Calculated properties

Formula; Space group; Functional; Elastic shear modulus [GPa]; Young's modulus (Y) [GPa]; expt.
Gd1 In1 Pt1; P6̄2m; r²SCAN; 40; 107; -
zincblende GaP; -; r²SCAN; 58; 142; shear modulus 56 GPa (polycrystal, 298 K), Young's modulus 142.9 GPa (zincblende, isotropic polycrystal average)